DFT results

[PBE+D3(BJ)] CaSrGe2O6 (P4/mmm): conventional cell volume = 111.4 Å³, number of formula units Z = 1
[optB88-vdW] ZrSiS (P4/nmm): conventional cell volume (Z = 2) = 103.1 Å³, volume per atom = 17.19 Å³
[vdW-DF3-opt2] Ni2SnSb (P-6m2): conventional cell volume (Z = 1) = 67.78 Å³
[GGA-PBE] cubic CaHfO3: conventional cell volume (Z = 1) = 69.00 Å³
[LDA] B2 ScRh (Pm-3m): conventional cell volume (Z = 1) = 31.36 Å³, volume per atom = 15.68 Å³
[GGA-PBEsol] NaO2 (sodium oxide) (P4_2/mnm): conventional cell volume (Z = 2) = 77.11 Å³, volume per atom = 12.85 Å³
[MACE-MPA-0 (machine-learned potential)] ZrHf2NbN4 (Cmmm): conventional cell volume (Z = 2) = 186.0 Å³, volume per atom = 11.63 Å³
[r2SCAN+rVV10] AcUS4 (actinium uranium sulfide) (C2/c): conventional cell volume = 632.6 Å³, number of formula units Z = 4
[r²SCAN] ZrNb2Al (Cmcm): conventional cell volume = 304.6 Å³, number of atoms in the cell = 16
[r²SCAN] Ti28Au12Si2C21 (P1): conventional cell volume (Z = 1) = 800.1 Å³
[Stillinger-Weber (force field)] Cd2SeTe (P3m1): conventional cell volume = 122.9 Å³, number of formula units Z = 1
[r²SCAN] intermetallic TaMnPt14 (P4/mmm): conventional cell volume = 244.6 Å³, number of formula units Z = 1
[r²SCAN] Li2CoN (lithium cobalt nitride) (P6/mmm): conventional cell volume = 43.36 Å³, number of formula units Z = 1
[PBE+D3(BJ)] NbWS4 (niobium tungsten sulfide) (Cm): conventional cell volume = 213.2 Å³, number of atoms in the cell = 12
[PET-OMAD-S (machine-learned potential)] Hf2RuN3 (Immm): conventional cell volume (12 atoms) = 130.0 Å³
[GGA-PBE] intermetallic ScZr2Al (Fm-3m): conventional cell volume (Z = 4) = 337.1 Å³
[LDA] TiSn3Si4S16 (I-4m2): conventional cell volume = 1028 Å³, number of atoms in the cell = 48, volume per atom = 21.42 Å³
[r²SCAN] LaYTa2O8 (lanthanum yttrium tantalum oxide) (C2): conventional cell volume = 312.9 Å³, number of atoms in the cell = 24, volume per atom = 13.04 Å³
[PET-MAD-S 1.6 (machine-learned potential)] PtP (R-3m): conventional cell volume (hexagonal axes, 12 atoms) = 198.0 Å³
[PET-MAD (a learned potential that was trained on r2SCAN), at its own relaxed structure and not DFT's] CdI2-type MgI2 (P-3m1): conventional cell volume = 106.9 Å³, number of formula units Z = 1
[r²SCAN] LiSr4CeCd4As7 (R3m): conventional cell volume (hexagonal axes, 51 atoms) = 1335 Å³
[r²SCAN] Na2LiAlAs2 (sodium lithium aluminum arsenide) (Cmce): conventional cell volume = 982.1 Å³, number of atoms in the cell = 48
[GGA-PBEsol] Ta3Ti2N5 (P-6m2): conventional cell volume (10 atoms) = 102.2 Å³
[rMS-RPBEl] intermetallic Zr3PdCu2Al3 (P-62m): conventional cell volume = 153.1 Å³, number of atoms in the cell = 9, volume per atom = 17.01 Å³
[r²SCAN] TaSi2C3 (P3m1): conventional cell volume = 139.4 Å³, number of atoms in the cell = 12
[r2SCAN+SOC] intermetallic Ti2VAg (P4_2/mmc): conventional cell volume (8 atoms) = 126.1 Å³
[PBE+D3(BJ)] intermetallic KZn2Al2 (I4/mmm): conventional cell volume = 213.7 Å³, number of formula units Z = 2
[r2SCAN+rVV10] Na2TaNbO6 (R-3): conventional cell volume (hexagonal axes) = 351.7 Å³, number of atoms in the cell = 30
[MS-B86bl] MgGa2Se4 (magnesium gallium selenide) (P-42m): conventional cell volume (7 atoms) = 183.7 Å³
[PET-OMat-S (machine-learned potential)] intermetallic Ti3TaCu2 (P4/mmm): conventional cell volume (Z = 1) = 93.90 Å³, volume per atom = 15.65 Å³
[RPBE] Eu3Fe5O12 (europium iron oxide) (Ia-3d): conventional cell volume = 2054 Å³, number of formula units Z = 8, volume per atom = 12.84 Å³
[SCAN+rVV10] Ga2AlBAs4 (P-42m): conventional cell volume = 161.1 Å³, number of atoms in the cell = 8, volume per atom = 20.14 Å³